Simulation summary

At the SevenNet-l3i5 (machine-learned potential) level, rhombohedral TiNbC in R3m shows a unit cell volume (hexagonal axes) of 124.3 Å³ and a number of formula units Z of 3.